DFT results

formula, symmetry, theory, remark, result
SrRuO3, "Cmmm, No. 65", r2SCAN, -, unit cell volume (Z = 4) 240.8 Å³
RuAlO4, P21/c, LDA, doubtful, cell volume (Z = 2) 113.4 Å³
SnBiO4, I-4m2, optB88-vdW, -, unit cell volume 199.7 Å³; number of formula units Z 2; volume per atom 16.64 Å³
Li3MgO, "Pm-3m, No. 221", HSE06, -, unit cell volume (Z = 1) 68.79 Å³
Li4Cr2Ti3V3O16, Cm, r2SCAN+U, -, volume of the unit cell (56 atoms) 558.3 Å³; volume per atom 9.970 Å³
NiGe2, "Pnnm, No. 58", r2SCAN+rVV10, -, unit-cell volume 90.98 Å³; number of atoms in the cell 6
Nb2WMo2, "I4/mmm, No. 139", LAK, -, unit cell volume (Z = 2) 172.7 Å³
HfPd6Ge, "Cmmm, No. 65", r2SCAN, -, cell volume 245.9 Å³; number of atoms in the cell 16
Na4MgNi3F12, Cmmm, PBE+U, -, unit cell volume 502.4 Å³; number of atoms in the cell 40
Na2AuP, Cmcm, PBE+D3(BJ), -, conventional cell volume 332.0 Å³; number of formula units Z 4
Mg2Rh4Zn2B, "I4/mmm, No. 139", r2SCAN, -, volume of the unit cell 245.3 Å³; number of formula units Z 2; volume per atom 13.63 Å³
WRhPt, "Imm2, No. 44", PET-OMAD-S (machine-learned potential), -, unit cell volume (Z = 2) 87.20 Å³